First-principles data

Crystal; Space group; Theory; Result
BaAl3Ge2; C2/m, monoclinic; r2SCAN; "N_5d(EF) of Ba in states/(eV·Ba atom) 0.23; N_3p(EF) of Al in states/(eV·Al atom) 0.11; N_4s(EF) of Ge in states/(eV·Ge atom) 0.015; N_4p(EF) of Ge in states/(eV·Ge atom) 0.13"
Ba2Ag3Ga; Imm2, orthorhombic; r2SCAN; "N_5d(EF) of Ba in states/(eV·Ba atom) 0.72; N_4d(EF) of Ag in states/(eV·Ag atom) 0.039; N_4s(EF) of Ga in states/(eV·Ga atom) 0.040; N_4p(EF) of Ga in states/(eV·Ga atom) 1.31"
La6AsP2S3; C2/m, monoclinic; r2SCAN+rVV10; "N_5d(EF) of La in states/(eV·La atom) 0.53; N_4f(EF) of La in states/(eV·La atom) 0.093; N_4s(EF) of As in states/(eV·As atom) 0.001; N_4p(EF) of As in states/(eV·As atom) 0.078; N_3p(EF) of P in states/(eV·P atom) 0.063; N_3p(EF) of S in states/(eV·S atom) 0.052"
Pd4AuSe8; F-43m; r2SCAN; "N_5d(EF) of Au in states/(eV·Au atom) 0.094; N_4d(EF) of Pd in states/(eV·Pd atom) 0.42; N_4p(EF) of Se in states/(eV·Se atom) 0.45"
Sc3Pd; Immm; r2SCAN; "N_3d(EF) of Sc in states/(eV·Sc atom) 1.07; N_4d(EF) of Pd in states/(eV·Pd atom) 0.18"
Sc3Mg12Ag; P4/mmm, tetragonal; r2SCAN; "N_3d(EF) of Sc in states/(eV·Sc atom) 1.52; N_4d(EF) of Ag in states/(eV·Ag atom) 0.032"
SrAu2GaAl; P4/nmm, tetragonal; r2SCAN; "N_4d(EF) of Sr in states/(eV·Sr atom) 0.58; N_5d(EF) of Au in states/(eV·Au atom) 0.10; N_4s(EF) of Ga in states/(eV·Ga atom) 0.055; N_4p(EF) of Ga in states/(eV·Ga atom) 0.52; N_3p(EF) of Al in states/(eV·Al atom) 0.61"
Y2Se; Cmcm, orthorhombic; r2SCAN+rVV10; "N_4d(EF) of Y in states/(eV·Y atom) 0.86; N_4p(EF) of Se in states/(eV·Se atom) 0.089"
η-carbide W3Co3C; -; r2SCAN; "N_5d(EF) of W in states/(eV·W atom) 0.68; N_3d(EF) of Co in states/(eV·Co atom) 0.91; N_2p(EF) of C in states/(eV·C atom) 0.18"
Ti2MnFe; P4/mmm, tetragonal; r2SCAN; "N_3d(EF) of Ti in states/(eV·Ti atom) 0.62; N_3d(EF) of Mn in states/(eV·Mn atom) 0.88; N_3d(EF) of Fe in states/(eV·Fe atom) 0.60"
Rh2MnAl; P4/mmm, tetragonal; r2SCAN; "N_4d(EF) of Rh in states/(eV·Rh atom) 0.46; N_3d(EF) of Mn in states/(eV·Mn atom) 0.50; N_3p(EF) of Al in states/(eV·Al atom) 0.13"
La8CoAl2; C2/m, monoclinic; r2SCAN; "N_5d(EF) of La in states/(eV·La atom) 0.89; N_4f(EF) of La in states/(eV·La atom) 0.12; N_3d(EF) of Co in states/(eV·Co atom) 0.53; N_3p(EF) of Al in states/(eV·Al atom) 0.27"
Nb2Se; C2/m, monoclinic; r2SCAN; "N_4d(EF) of Nb in states/(eV·Nb atom) 0.69; N_4p(EF) of Se in states/(eV·Se atom) 0.11"
VFeCoSn; F-43m, cubic; r2SCAN; "N_3d(EF) of V in states/(eV·V atom) 0.57; N_3d(EF) of Fe in states/(eV·Fe atom) 0.62; N_3d(EF) of Co in states/(eV·Co atom) 0.47; N_5s(EF) of Sn in states/(eV·Sn atom) 0.005; N_5p(EF) of Sn in states/(eV·Sn atom) 0.082"
CsAg2MnCl6; P-1; r2SCAN+U+rVV10; "N_4d(EF) of Ag in states/(eV·Ag atom) 0.81; N_3d(EF) of Mn in states/(eV·Mn atom) 0.033; N_3p(EF) of Cl in states/(eV·Cl atom) 0.35"
Y2Ni3RhP4; P-4m2, tetragonal; r2SCAN; "N_4d(EF) of Y in states/(eV·Y atom) 0.28; N_3d(EF) of Ni in states/(eV·Ni atom) 0.42; N_4d(EF) of Rh in states/(eV·Rh atom) 0.80; N_3p(EF) of P in states/(eV·P atom) 0.20"
MgPt6Sb; P4/mmm, tetragonal; r2SCAN; "N_5d(EF) of Pt in states/(eV·Pt atom) 0.64; N_5s(EF) of Sb in states/(eV·Sb atom) 0.003; N_5p(EF) of Sb in states/(eV·Sb atom) 0.080"
Ni3Pt12Al; P4/mmm, tetragonal; r2SCAN; "N_3d(EF) of Ni in states/(eV·Ni atom) 2.00; N_5d(EF) of Pt in states/(eV·Pt atom) 1.02; N_3p(EF) of Al in states/(eV·Al atom) 0.14"
Y3InC3; Pmma, orthorhombic; r2SCAN; "N_4d(EF) of Y in states/(eV·Y atom) 0.37; N_5s(EF) of In in states/(eV·In atom) 0.022; N_5p(EF) of In in states/(eV·In atom) 0.26; N_2p(EF) of C in states/(eV·C atom) 0.15"
Sr2TaNb4O9; P4/mmm, tetragonal; r2SCAN; "N_4d(EF) of Sr in states/(eV·Sr atom) 0.020; N_5d(EF) of Ta in states/(eV·Ta atom) 0.38; N_4d(EF) of Nb in states/(eV·Nb atom) 0.37; N_2p(EF) of O in states/(eV·O atom) 0.027"
Fe2Ni8Sn; C2/m; r2SCAN; "N_3d(EF) of Fe in states/(eV·Fe atom) 0.50; N_3d(EF) of Ni in states/(eV·Ni atom) 0.70; N_5s(EF) of Sn in states/(eV·Sn atom) 0.067; N_5p(EF) of Sn in states/(eV·Sn atom) 0.27"
Ca3Ni4B4N3; I4/mmm, tetragonal; r2SCAN; "N_3d(EF) of Ca in states/(eV·Ca atom) 0.22; N_3d(EF) of Ni in states/(eV·Ni atom) 0.46; N_2p(EF) of B in states/(eV·B atom) 0.22; N_2p(EF) of N in states/(eV·N atom) 0.13"
Y2Mg3Cu4; C2/m, monoclinic; r2SCAN; "N_4d(EF) of Y in states/(eV·Y atom) 1.10; N_3d(EF) of Cu in states/(eV·Cu atom) 0.074"
NbWMoMn; F-43m, cubic; r2SCAN; "N_4d(EF) of Nb in states/(eV·Nb atom) 0.24; N_5d(EF) of W in states/(eV·W atom) 0.18; N_4d(EF) of Mo in states/(eV·Mo atom) 0.28; N_3d(EF) of Mn in states/(eV·Mn atom) 0.30"